Compound; Symmetry; System; Theory; Remark; Result; experiment
Al2ZnLa; Pnma; -; r2SCAN; -; density of electronic states at ε_F 0.48 per eV per atom; -
Sr4SbAs2; I-42d; 121Sb Mössbauer spectroscopy; r²SCAN+rVV10; -; "δ(Sb) relative to InSb 0.99 mm/s; eQV_zz(Sb) -2.19 mm/s; EFG tensor eigenvalue V_zz for Sb 4.98 ×10²¹ V/m²; η_Q(Sb) 0.00"; -
TlS2IO8; C2/m; -; r2SCAN; -; "elastic modulus c11 10.3 GPa; elastic modulus c12 10.9 GPa; elastic modulus c13 11.5 GPa; elastic modulus c22 99.1 GPa; elastic modulus c23 17.0 GPa; elastic modulus c33 18.9 GPa"; -
Y3ScS6; Pnnm; -; r2SCAN; -; mean atomic volume 21.0 Å3/atom; -
Hg3Cs2Br8; Cm; -; r²SCAN+rVV10; -; mean atomic volume 36.6 Å3/atom; -
face-centered cubic La (110); -; -; r2SCAN; -; work function 2.93 eV; La (P63/mmc): work function 3.4 eV
Au2Ag4La3; C2/m; -; r2SCAN; -; "elastic modulus c11 85.9 GPa; elastic modulus c12 74.2 GPa; elastic modulus c13 49.7 GPa; elastic modulus c22 117 GPa; elastic modulus c23 67.5 GPa; elastic modulus c33 86.5 GPa"; -
NiHoGe2; Cmcm; -; PBEsol; -; "lattice constant a 4.089 angstrom; lattice parameter b 16.66 angstrom; c lattice constant 4.071 angstrom; density ρ 8.835 g/cm³; average nearest-neighbor distance 2.494 angstrom; shortest interatomic distance 2.269 angstrom"; -
BeCdSe2; Cm; absolute temperature 300 K; r2SCAN; -; "100 × F_cubic/F_harmonic at classical thermal displacements 20; four-phonon percentage of the total scattering rate of heat-carrying phonons 13; wave-like tunneling share of κ_L in percent 1"; -
HfCr3Ge2; P63/mmc; -; r2SCAN; -; "real part of the dielectric constant at a wavelength of 633 nm 9.2; imaginary dielectric function ε_2(633 nm) 27"; -
TiCa2O4; P2_1/c; -; r²SCAN shifted to the HSE06 gap; -; "n_∞ 1.88; electronic contribution to the dielectric constant 3.55; optical constant n at 589 nm 1.92; long-wavelength birefringence 0.055; 589 nm birefringence 0.059; Abbe number 39"; -
LaAgIn2; I4/mmm; -; r2SCAN; -; "density ρ 7.75 g/cm³; formation energy with respect to competing phases 38 meV/atom; cohesive energy E_c 3.38 eV/atom; Fermi-level density of states 0.44 per eV per atom"; -
Ga3Rh2Sr; P6/mmm; -; r2SCAN; -; "Sr-4d N(E_F) per eV per Sr atom 0.45; Rh-4d N(E_F) per eV per Rh atom 0.60; Ga-4s N(E_F) per eV per Ga atom 0.022; Ga-4p N(E_F) per eV per Ga atom 0.41"; -
AlGaF6; R-3; -; r2SCAN; -; "conduction-band Fröhlich electron–phonon coupling constant 3.26; binding energy of the electron polaron 233 meV; m*_pol (electron) 1.2 m_0; Fröhlich coupling constant α for holes 12.7; ⟨ħω_LO⟩ 68 meV"; -
Fe6NiIr; P4/mmm; -; r2SCAN; -; "average Bader charge of Fe 0.28 e; average Bader charge of Ni -0.41 e; average Bader charge of Ir -1.25 e"; -
Ba2SiSe4; P2_1/m; negative charge carriers (e⁻); HSE06 + SOC; -; "Seebeck coefficient at 300 K and a carrier concentration of 1e+18 cm⁻³ -542 uV/K; Seebeck coefficient at 300 K and a carrier concentration of 1e+19 cm⁻³ -345 uV/K; Seebeck coefficient at 300 K and a carrier concentration of 1e+20 cm⁻³ -158 uV/K; Seebeck coefficient at 300 K and a carrier concentration of 1e+21 cm⁻³ -42 uV/K"; -
Pd2Au5Ga; Pbam; -; r2SCAN; -; "L* (CIELAB colour) 80; CIELAB a* 1; CIELAB b* 6; chroma C* 6"; -
GaZnCa6 (100); I4/mmm; 10.5-Å-thick slab; r2SCAN; -; work function 2.92 eV; -
VKCs2F6; R-3m; -; r²SCAN+U; -; "u_rms of F along c at 298 K 0.152 angstrom; rms vibrational amplitude of fluorine in a direction perpendicular to c at 298 K 0.148 angstrom"; -
Sm3WO9B; P6_3; -; r2SCAN; -; "elastic modulus c11 230 GPa; elastic modulus c12 98.8 GPa; elastic modulus c13 91.4 GPa; elastic modulus c33 229 GPa; elastic modulus c44 58.5 GPa"; -
CaMoxSe1−xO4 (x = 0.5); I4_1/a; random substitutional alloy; r2SCAN; -; heat of formation -2.29 eV/atom; -
Cu2GeTeSe2; Imm2; -; r2SCAN; -; heat of formation -0.24 eV/atom; -
chalcopyrite AlCuTe2; -; -3% (001) biaxial strain; PBEsol; -; calculated band gap E_g 1.21 eV; unstrained AlCuTe2 (I-42d): band gap 2.06 eV
ZnCd2Te3; Cc; -; r²SCAN and r²SCAN+rVV10; signs depend on the cell's orientation; "r33^ion -0.61 pm/V; r11^ion 0.41 pm/V; r21^ion -0.43 pm/V; r62^ion -0.40 pm/V; r23^ion 0.32 pm/V; r42^ion 0.27 pm/V"; -